PET-MAD-S 1.6 (machine-learned potential) run on CaGaRh2Si (space group I4mm, No. 107), under 5 GPa pressure finished: lowest optical phonon at the zone centre (negative if imaginary) = 160.3 cm⁻¹
r2SCAN+rVV10 run on amorphous Hf28.2Al5.5Zr2.9O49.5N14 (remark: a learned potential made the glass) finished: Cahill-Pohl minimum thermal conductivity at 300 K = 0.98 W/(m K), Cahill-Pohl minimum thermal conductivity at high temperature = 1.1 W/(m K), longitudinal speed of sound = 5.20 km/s, transverse speed of sound = 2.70 km/s
r2SCAN run on AsLaNiRhSb (space group P4/nmm, No. 129) finished: resistivity times mean free path along worst axis = 63.9 ×10⁻¹⁶ Ω m², spin polarisation of current = 27 %
r2SCAN+rVV10 with HSE06 band edges run on MgF2(101) [P42/mnm] on top of CaAl4O7(100) [C2/c] finished: valence offset (film less substrate) = -2.35 eV, conduction offset (film less substrate) = 1.40 eV